Calculated properties

crystal & space group & case & theory & remark & conduction band minimum below the vacuum level [eV] \\
\hline
NbCrGaO$_{6}$ (110) & P4$_{2}$nm & 3 O termination above Ga$_{2}$Cr$_{2}$Nb$_{2}$O$_{6}$, from the bulk band edges & hybrid DFT (HSE06) & - & 5.79 \\
pyrochlore yttrium ruthenate (311) & - & O termination above 0.5 O (out of 2 O), Y$_{2}$Ru (out of Y$_{3}$Ru) and 2 O, from the bulk band edges & DFT (r2SCAN) & - & 4.89 \\
Co$_{3}$YO$_{6}$ (131) & C2/m & 3 O termination above YCo$_{3}$, from the bulk band edges & r2SCAN+U & - & 3.00 \\
Be$_{3}$ZnKF$_{9}$ (11$\bar{2}$0) & P$\bar{6}$c2 & half a layer of Be$_{2}$F$_{4}$ termination above F, from the bulk band edges & DFT (r2SCAN) & - & 2.41 \\
Tl$_{2}$MnF$_{5}$·H$_{2}$O (100) & Cmcm & Tl termination above F, from the bulk band edges & r2SCAN+U+rVV10 & - & 3.99 \\
HgCd$_{3}$S$_{3}$Se (010) & Cm & 4.2 Å film & vdW-DF2 & - & 4.41 \\
HfAl$_{2}$O$_{5}$ (010) & Cmcm & 2 O termination above 2 Al, from the bulk band edges & hybrid DFT (HSE06) & - & 2.57 \\
Ba2CaSnS4 & P2/m & (111) surface, ending in Ba2CaSnS4 over Ba2CaSnS4, from the bulk band edges & hybrid DFT (HSE06) & - & 1.83 \\
Cd(H$_{2}$PO$_{3}$)$_{2}$·H$_{2}$O (20$\bar{1}$) & P$\bar{1}$ & O (out of HO) termination above H (out of HO) and CdH$_{2}$PO$_{3}$, from the bulk band edges & r2SCAN+rVV10 & - & 2.23 \\
CaAsO3 & P-1 & (100) surface, ending in 2 O over O, from the bulk band edges & hybrid DFT (HSE06) & - & 1.64 \\
Sm3MnAlS7 & P63 & (10-10) surface, ending in half a plane of Mn over 2 S, from the bulk band edges & hybrid DFT (HSE06) & 4f levels left out & 2.65 \\
barium zinc oxide (BaZnO$_{2}$) & Pna2$_{1}$ & (010)-oriented surface, 11.0 Å film & optB88-vdW & - & 1.85 \\